Calculations on cubic Eu6FNSn2 [Fm-3m, no. 225] with r²SCAN yield a formation energy per atom of -1.40 eV per atom. Calculations on trigonal PSiSn [P-3m1, no. 164] with r²SCAN yield a r.m.s. velocity on the Fermi surface of 8.34 10⁵ m/s and a r2SCAN plasma frequency anisotropy ωp,max − ωp,min of 4.70 eV.